Compound	Space group	System	Method	Result
NiRhGa2	P4/mmm	-	r2SCAN meta-GGA	spectral position of the reflectivity minimum 570 nm; dip reflectivity R_dip 47 %
rhombohedral Bi₂TeS₂	R3m, rhombohedral	Fe atom occupying a Bi lattice site (Fe_Bi), 3a position with (x, y, z) = (0, 0, 0)	r2SCAN+rVV10 with HSE06 band edges	(3+/2+) charge transition level above the VBM 0.20 eV; (3+/2+) charge transition level below the CBM 0.96 eV; (2+/+) charge transition level above the VBM 0.23 eV; (2+/+) charge transition level below the CBM 0.93 eV; (+/0) charge transition level above the VBM 0.26 eV; (+/0) charge transition level below the CBM 0.89 eV